Calculated properties

crystal & symmetry & expt. & method & result \\
\hline
La2NiRh2 & Cmce & - & r²SCAN & formation energy relative to the convex hull 53 meV per atom; cohesive energy per atom 5.29 eV/atom; density of states at the Fermi level 0.45 per eV per atom; bare Sommerfeld coefficient 5.25 mJ/(mol K²); mass density 8.73 g/cm³ \\
Sc3IrPd2Sn3 & P-62m & - & r²SCAN & formation energy relative to the convex hull 0.0 meV per atom; cohesive energy per atom 5.02 eV/atom; density of states at the Fermi level 0.35 per eV per atom; bare Sommerfeld coefficient 7.47 mJ/(mol K²); mass density 8.56 g/cm³; E_form (SOC) -0.883 eV/atom \\
Y2Ru5B4 & Fmmm & - & r²SCAN & formation energy relative to the convex hull 24 meV per atom; cohesive energy per atom 6.40 eV/atom; density of states at the Fermi level 0.61 per eV per atom; bare Sommerfeld coefficient 15.8 mJ/(mol K²); mass density 8.04 g/cm³ \\
Sr2Pt3AuGa4 & P-4m2 & - & r²SCAN & formation energy relative to the convex hull 8 meV per atom; cohesive energy per atom 4.40 eV/atom; density of states at the Fermi level 0.46 per eV per atom; bare Sommerfeld coefficient 10.9 mJ/(mol K²); mass density 10.16 g/cm³; E_form (SOC) -0.843 eV/atom \\
Rh2PtZn8 & Immm & - & r²SCAN & formation energy relative to the convex hull 62 meV per atom; cohesive energy per atom 2.94 eV/atom; density of states at the Fermi level 0.29 per eV per atom; bare Sommerfeld coefficient 7.6 mJ/(mol K²); mass density 9.84 g/cm³; E_form (SOC) -0.354 eV/atom \\
V3CrRh6 & P2_1/m, no. 11 & - & r²SCAN & formation energy relative to the convex hull 31 meV per atom; cohesive energy per atom 5.37 eV/atom; density of states at the Fermi level 0.66 per eV per atom; bare Sommerfeld coefficient 15.6 mJ/(mol K²); mass density 10.12 g/cm³ \\
ZnAs & P-1 & - & r²SCAN & formation energy relative to the convex hull 46 meV per atom; cohesive energy per atom 2.35 eV/atom; density of states at the Fermi level 0.04 per eV per atom; bare Sommerfeld coefficient 0.20 mJ/(mol K²); mass density 5.60 g/cm³ \\
CaPt2Zn2 & I4/mmm & - & r²SCAN & formation energy relative to the convex hull 38 meV per atom; cohesive energy per atom 4.04 eV/atom; density of states at the Fermi level 0.30 per eV per atom; bare Sommerfeld coefficient 3.50 mJ/(mol K²); mass density 10.16 g/cm³; E_form (SOC) -0.740 eV/atom \\
Sr4AuSb2 & R-3m, no. 166 & - & r2SCAN+rVV10 & formation energy relative to the convex hull 78 meV per atom; cohesive energy per atom 3.50 eV/atom; density of states at the Fermi level 0.40 per eV per atom; bare Sommerfeld coefficient 6.58 mJ/(mol K²); mass density 5.49 g/cm³; E_form (SOC) -1.039 eV/atom \\
Zr5SbP2 & I4/mcm, no. 140 & - & r²SCAN & formation energy relative to the convex hull 0.0 meV per atom; cohesive energy per atom 5.92 eV/atom; density of states at the Fermi level 0.45 per eV per atom; bare Sommerfeld coefficient 8.40 mJ/(mol K²); mass density 6.81 g/cm³; E_form (SOC) -1.194 eV/atom \\
YbAgGe & P-62m, no. 189 & Sommerfeld coefficient 150 mJ/(mol K²) (ZrNiAl type, high-temperature linear coefficient, above magnetic ordering), density 9.801 g/cm³ (ZrNiAl type, single crystal, 298 K, from room-temperature lattice constants) & r²SCAN & formation energy relative to the convex hull 0.0 meV per atom; cohesive energy per atom 3.49 eV/atom; density of states at the Fermi level 1.73 per eV per atom; bare Sommerfeld coefficient 12.21 mJ/(mol K²); mass density 9.49 g/cm³; E_form (SOC) -0.590 eV/atom \\
SrGa3Al & I4mm, no. 107 & - & r²SCAN & formation energy relative to the convex hull 29 meV per atom; cohesive energy per atom 3.21 eV/atom; density of states at the Fermi level 0.20 per eV per atom; bare Sommerfeld coefficient 2.35 mJ/(mol K²); mass density 5.05 g/cm³ \\
LaAu2InAl & P4/nmm & - & r²SCAN & formation energy relative to the convex hull 0.0 meV per atom; cohesive energy per atom 4.14 eV/atom; density of states at the Fermi level 0.58 per eV per atom; bare Sommerfeld coefficient 6.85 mJ/(mol K²); mass density 10.03 g/cm³; E_form (SOC) -0.812 eV/atom \\
Ta4W3 & I4/mmm & - & r²SCAN & formation energy relative to the convex hull 20 meV per atom; cohesive energy per atom 8.04 eV/atom; density of states at the Fermi level 0.82 per eV per atom; bare Sommerfeld coefficient 13.44 mJ/(mol K²); mass density 17.78 g/cm³; E_form (SOC) -0.072 eV/atom \\
Ag6ThBr12 & R-3, no. 148 & - & r2SCAN+rVV10 & formation energy relative to the convex hull 62 meV per atom; cohesive energy per atom 3.02 eV/atom; density of states at the Fermi level 0.29 per eV per atom; bare Sommerfeld coefficient 12.9 mJ/(mol K²); mass density 5.58 g/cm³; E_form (SOC) -0.748 eV/atom \\
Nb6GeSb & Pm-3 & - & r²SCAN & formation energy relative to the convex hull 40 meV per atom; cohesive energy per atom 5.96 eV/atom; density of states at the Fermi level 1.23 per eV per atom; bare Sommerfeld coefficient 23.28 mJ/(mol K²); mass density 8.79 g/cm³; E_form (SOC) -0.333 eV/atom \\
CuInGa & P4_2/mmc, no. 131 & - & r²SCAN & formation energy relative to the convex hull 50 meV per atom; cohesive energy per atom 3.08 eV/atom; density of states at the Fermi level 0.31 per eV per atom; bare Sommerfeld coefficient 2.19 mJ/(mol K²); mass density 7.45 g/cm³ \\
Ta3CoRu2 & Cmmm, no. 65 & - & r²SCAN & formation energy relative to the convex hull 59 meV per atom; cohesive energy per atom 7.16 eV/atom; density of states at the Fermi level 0.73 per eV per atom; bare Sommerfeld coefficient 10.26 mJ/(mol K²); mass density 14.54 g/cm³; E_form (SOC) -0.307 eV/atom \\
PdSi3As2 & P1, no. 1 & - & r²SCAN & formation energy relative to the convex hull 83 meV per atom; cohesive energy per atom 4.14 eV/atom; density of states at the Fermi level 0.016 per eV per atom; bare Sommerfeld coefficient 0.24 mJ/(mol K²); mass density 5.05 g/cm³ \\
Fr2AgPbF6 & Fm-3m, no. 225 & - & r²SCAN & formation energy relative to the convex hull 6 meV per atom; density of states at the Fermi level 0.16 per eV per atom; bare Sommerfeld coefficient 3.8 mJ/(mol K²); mass density 7.28 g/cm³; E_form (SOC) -2.329 eV/atom \\
Gd2Pd6Si & R-3m, no. 166 & - & r²SCAN & formation energy relative to the convex hull 0.0 meV per atom; cohesive energy per atom 5.04 eV/atom; density of states at the Fermi level 0.32 per eV per atom; bare Sommerfeld coefficient 6.84 mJ/(mol K²); mass density 10.25 g/cm³ \\
Pt2CuZn6 & C2/m & - & r²SCAN & formation energy relative to the convex hull 27 meV per atom; cohesive energy per atom 3.04 eV/atom; density of states at the Fermi level 0.26 per eV per atom; bare Sommerfeld coefficient 5.49 mJ/(mol K²); mass density 11.38 g/cm³; E_form (SOC) -0.355 eV/atom \\
TaPdSi & Pnma, no. 62 & - & r²SCAN & formation energy relative to the convex hull 35 meV per atom; cohesive energy per atom 6.20 eV/atom; density of states at the Fermi level 0.52 per eV per atom; bare Sommerfeld coefficient 3.66 mJ/(mol K²); mass density 11.7 g/cm³; E_form (SOC) -0.625 eV/atom \\
Ca2La2Co & P4/mmm, no. 123 & - & r²SCAN & formation energy relative to the convex hull 68 meV per atom; cohesive energy per atom 3.32 eV/atom; density of states at the Fermi level 0.88 per eV per atom; bare Sommerfeld coefficient 10.35 mJ/(mol K²); mass density 4.04 g/cm³ \\
Pt3Ge4 & C2/m, no. 12 & - & r²SCAN & formation energy relative to the convex hull 72 meV per atom; cohesive energy per atom 5.01 eV/atom; density of states at the Fermi level 0.29 per eV per atom; bare Sommerfeld coefficient 4.83 mJ/(mol K²); mass density 11.82 g/cm³; E_form (SOC) -0.333 eV/atom \\
Y3Se2S & P-3m1, no. 164 & - & r²SCAN & formation energy relative to the convex hull 16 meV per atom; cohesive energy per atom 5.49 eV/atom; density of states at the Fermi level 0.50 per eV per atom; bare Sommerfeld coefficient 7.14 mJ/(mol K²); mass density 5.51 g/cm³ \\
Nb5Mo4Pd & P4/mmm & - & r²SCAN & formation energy relative to the convex hull 48 meV per atom; cohesive energy per atom 6.00 eV/atom; density of states at the Fermi level 0.86 per eV per atom; bare Sommerfeld coefficient 20.3 mJ/(mol K²); mass density 9.48 g/cm³ \\
Y6Ag5Bi & Immm & - & r²SCAN & formation energy relative to the convex hull 58 meV per atom; cohesive energy per atom 3.85 eV/atom; density of states at the Fermi level 0.70 per eV per atom; bare Sommerfeld coefficient 19.8 mJ/(mol K²); mass density 7.17 g/cm³; E_form (SOC) -0.396 eV/atom \\
Cr2CoPt8 & C2/m, no. 12 & - & r²SCAN & formation energy relative to the convex hull 46 meV per atom; cohesive energy per atom 5.43 eV/atom; density of states at the Fermi level 0.91 per eV per atom; bare Sommerfeld coefficient 23.5 mJ/(mol K²); mass density 17.7 g/cm³; E_form (SOC) -0.224 eV/atom \\
La12Ni6Ge & Im-3, no. 204 & - & r²SCAN & formation energy relative to the convex hull 26 meV per atom; cohesive energy per atom 4.44 eV/atom; density of states at the Fermi level 1.06 per eV per atom; bare Sommerfeld coefficient 47.5 mJ/(mol K²); mass density 6.64 g/cm³ \\
Y4NiAl12 & Im-3m, no. 229 & - & r²SCAN & formation energy relative to the convex hull 24 meV per atom; cohesive energy per atom 4.28 eV/atom; density of states at the Fermi level 0.28 per eV per atom; bare Sommerfeld coefficient 11.4 mJ/(mol K²); mass density 3.91 g/cm³ \\
La2Rh2Sn & C2/c, no. 15 & - & r²SCAN & formation energy relative to the convex hull 6 meV per atom; cohesive energy per atom 5.28 eV/atom; density of states at the Fermi level 0.68 per eV per atom; bare Sommerfeld coefficient 8.05 mJ/(mol K²); mass density 8.51 g/cm³; E_form (SOC) -0.880 eV/atom \\